ureyite (NaCrSi2O6), at a temperature of 300 K; r²SCAN+U; a-axis κph within one 100 nm crystallite 5.0 W/(m K); intragrain lattice thermal conductivity along b for a grain size of 100 nm 4.9 W/(m K); c-axis lattice thermal conductivity of a single 100 nm grain 8.9 W/(m K)
guyanaite (chromium oxyhydroxide) (Pmn21, no. 31), at a temperature of 600 K; r²SCAN+U; a-axis κph within one 100 nm crystallite 17 W/(m K); intragrain lattice thermal conductivity along b for a grain size of 100 nm 11 W/(m K); c-axis lattice thermal conductivity of a single 100 nm grain 13 W/(m K)
trigonal MgSnTeO6 (P-31c, no. 163), at a temperature of 600 K; r²SCAN; a-axis κph within one 100 nm crystallite 4.2 W/(m K); intragrain lattice thermal conductivity along b for a grain size of 100 nm 4.2 W/(m K); c-axis lattice thermal conductivity of a single 100 nm grain 2.0 W/(m K)
NaSmCoWO6 (P21), at 300 K; r²SCAN+U; a-axis κph within one 100 nm crystallite 2.6 W/(m K); intragrain lattice thermal conductivity along b for a grain size of 100 nm 2.8 W/(m K); c-axis lattice thermal conductivity of a single 100 nm grain 2.1 W/(m K)
rhombohedral WTeO6 (R-3, no. 148), at a temperature of 600 K; r²SCAN; a-axis κph within one 100 nm crystallite 9.0 W/(m K); intragrain lattice thermal conductivity along b for a grain size of 100 nm 9.0 W/(m K); c-axis lattice thermal conductivity of a single 100 nm grain 11 W/(m K)
NiIrSbO6 (P42nm), at 300 K; r²SCAN+U; a-axis κph within one 100 nm crystallite 13 W/(m K); intragrain lattice thermal conductivity along b for a grain size of 100 nm 13 W/(m K); c-axis lattice thermal conductivity of a single 100 nm grain 15 W/(m K)
orthorhombic Gd2IrO6 (P212121, no. 19), at a temperature of 600 K; r²SCAN; a-axis κph within one 100 nm crystallite 1.6 W/(m K); intragrain lattice thermal conductivity along b for a grain size of 100 nm 1.6 W/(m K); c-axis lattice thermal conductivity of a single 100 nm grain 1.5 W/(m K)
Ba3CaMo2O9 (C2), at 300 K; r²SCAN+U; a-axis κph within one 100 nm crystallite 1.9 W/(m K); intragrain lattice thermal conductivity along b for a grain size of 100 nm 2.2 W/(m K); c-axis lattice thermal conductivity of a single 100 nm grain 1.8 W/(m K)
monoclinic ScAsO3 (C2/c, no. 15), at a temperature of 300 K; r²SCAN; a-axis κph within one 100 nm crystallite 3.9 W/(m K); intragrain lattice thermal conductivity along b for a grain size of 100 nm 2.7 W/(m K); c-axis lattice thermal conductivity of a single 100 nm grain 4.2 W/(m K)
BiZn2SbO6 (R3), at 300 K; r²SCAN; a-axis κph within one 100 nm crystallite 1.6 W/(m K); intragrain lattice thermal conductivity along b for a grain size of 100 nm 1.6 W/(m K); c-axis lattice thermal conductivity of a single 100 nm grain 1.2 W/(m K)
tetragonal ordered ZnSn0.5Ge0.5N2 (I-4, no. 82), at a temperature of 300 K; r²SCAN; a-axis κph within one 100 nm crystallite 15 W/(m K); intragrain lattice thermal conductivity along b for a grain size of 100 nm 15 W/(m K); c-axis lattice thermal conductivity of a single 100 nm grain 14 W/(m K)
hexagonal SrGaAsO (P63mc, no. 186), at a temperature of 300 K; r²SCAN; a-axis κph within one 100 nm crystallite 7.2 W/(m K); intragrain lattice thermal conductivity along b for a grain size of 100 nm 7.2 W/(m K); c-axis lattice thermal conductivity of a single 100 nm grain 3.1 W/(m K)
BeSnP2 (I-42d), at 300 K; r²SCAN; a-axis κph within one 100 nm crystallite 9.4 W/(m K); intragrain lattice thermal conductivity along b for a grain size of 100 nm 9.4 W/(m K); c-axis lattice thermal conductivity of a single 100 nm grain 8.8 W/(m K)
monoclinic barium bromate (C2/c, no. 15), at a temperature of 300 K; r²SCAN; a-axis κph within one 100 nm crystallite 1.2 W/(m K); intragrain lattice thermal conductivity along b for a grain size of 100 nm 0.73 W/(m K); c-axis lattice thermal conductivity of a single 100 nm grain 1.1 W/(m K)
monoclinic YGaO3 (C2/c, no. 15), at a temperature of 300 K; r²SCAN; a-axis κph within one 100 nm crystallite 3.6 W/(m K); intragrain lattice thermal conductivity along b for a grain size of 100 nm 3.0 W/(m K); c-axis lattice thermal conductivity of a single 100 nm grain 4.9 W/(m K)
hexagonal ordered W0.75Mo0.25Te0.5Se1.5 (P-6m2, no. 187), at a temperature of 300 K; r²SCAN+rVV10; a-axis κph within one 100 nm crystallite 19 W/(m K); intragrain lattice thermal conductivity along b for a grain size of 100 nm 19 W/(m K); c-axis lattice thermal conductivity of a single 100 nm grain 0.52 W/(m K)